Simulation summary

According to PBEsol, Rb2NaLiSe2 [P-4m2] has an elastic Debye temperature of 200.0 K.
According to PBEsol, Sc3NiZn2 [P2/m] has an elastic Debye temperature of 370.6 K.
According to LDA, Cu2CdSiSe4 [I-42m] has an elastic Debye temperature of 266.8 K.
At the HSE06 level, MgPt2In [#139] shows an elastic Debye temperature of 289.1 K.